Simulation summary

Formula & Symmetry & Theory & Directionally averaged linear thermal expansion coefficient α$_{L}$ at 1000 K [10⁻⁶/K] & Directionally averaged linear thermal expansion coefficient α$_{L}$ at 1300 K [10⁻⁶/K] \\
\hline
zinc-blende ZnSe & F-43m & r²SCAN & 8.5 & 8.5 \\